First-principles data

1. Bi6CaPd6 in Immm, no. 71: r²SCAN cell volume (26 atoms) 571.5 Å³
2. GeSe12Si3Sn2 in P1, no. 1: GGA-PBEsol cell volume 486.1 Å³, number of formula units Z 1, volume per atom 27.01 Å³
3. Al2MoNbW12 in C2/m, no. 12: HSE cell volume (Z = 2) 503.8 Å³
4. ordered Zr0.5Ti0.5O2 in P2_1, no. 4: LDA cell volume 123.4 Å³, number of atoms in the cell 12
5. Cd5S2Se4Zn in P31m, no. 157: Stillinger-Weber (force field) cell volume (Z = 1) 310.3 Å³, volume per atom 25.86 Å³
6. SeSn in I4/m, no. 87: PET-OMat-S (machine-learned potential) cell volume (16 atoms) 572.3 Å³
7. CNZr2 in P4/mmm, no. 123: PET-OMat-S (machine-learned potential) cell volume (Z = 1) 50.33 Å³, volume per atom 12.58 Å³
8. Ta3NbSi3 in Cmcm: r²SCAN cell volume (28 atoms) 446.2 Å³
9. KLiO in Cmce: r2SCAN+rVV10 cell volume 342.0 Å³, number of formula units Z 8, volume per atom 14.25 Å³
10. Pd6SiZn2 in P-62m, no. 189: r²SCAN cell volume (Z = 1) 128.6 Å³
11. IrNi5 in C2/m, no. 12: GGA-PBEsol cell volume 132.8 Å³, number of formula units Z 2, volume per atom 11.06 Å³
12. Ru5Si4Ta in P4/mmm, no. 123: SevenNet-0 (machine-learned potential) cell volume (10 atoms) 133.8 Å³, volume per atom 13.38 Å³